With DFT-r2SCAN, we obtain for NaLi2YCl6 [R3] a formation energy of -2.30 eV/atom.